Simulation summary

[r²SCAN] cubic Be32SSe31 (110) surface (space group P-43m): specific surface energy = 0.57 J m⁻²